Computed values

When intermetallic ScHf₂Fe [No. 63] is calculated with r²SCAN, the magnitude of CQ(Hf) is 279 MHz, the highest pure quadrupole resonance frequency of hafnium is 58.6 MHz, the iron electric field gradient (Vzz) is 4.16 ×10²¹ V/m² and the η of the EFG at Fe is 0.17.
We ran perturbation theory (r2SCAN+U) on lead copper oxide (PbCu₂O₂) [No. 15] and found that its electronic contribution to the dielectric constant as entered in AMSET is 7.0.